Calculated properties

Calculations on the (110) face of Pb3SnSe3Te (P4mm) (d_slab = 12.6 Å) with HSE06 yield a calculated direct band gap of 0.803 eV.
Calculations on GeSi5 (P3m1) (-1.5% biaxial strain in the (0001) plane) with SCAN+rVV10 yield a calculated direct band gap of 1.921 eV.
With HSE06, we obtain for BaBi2Al2O7 (R32) a calculated direct band gap of 4.778 eV.
With SCAN+rVV10, we obtain for Pb2GeO4 (Pnma) (same cell size and shape as Pb2SiO4) a calculated direct band gap of 3.112 eV.
Calculations on the (100) face of Rb2HOCl (P21/m) (d_slab = 12.5 Å) with PBEsol+D3(BJ) yield a calculated direct band gap of 3.239 eV.
With LDA, we obtain for LaCuSe2 (R-3m) a calculated direct band gap of 2.144 eV.
Calculations on SrHgO2 (P63/mmc) (same cell size and shape as CaHgO2) with DD-RSH-CAM+SOC yield a calculated direct band gap of 5.177 eV.
With HSE06, we obtain for KRbLaSbSe4 (P2/m) a calculated direct band gap of 2.035 eV.
Calculations on Ti2GeSiO8 (I-4) (same cell size and shape as Zr2GeSiO8) with PBEsol yield a calculated direct band gap of 2.396 eV.
With evGW@r²SCAN, we obtain for Mg5Se3Te2 (Imm2) a calculated direct band gap of 3.884 eV.
With rSCAN, we obtain for Mg3BN3 (P4/mmm) ((001) in-plane biaxial strain of -2%) a calculated direct band gap of 1.109 eV.
Calculations on W3Se2Te4 (P-6m2) (-2.4% uniaxial strain along [0001]) with HSE06 yield a calculated direct band gap of 0.597 eV.